Task: estimate the PET-OMAD-S (machine-learned potential) result for cubic TiAg2Al [No. 225].
Answer: cell volume (Z = 4) 257.3 Å³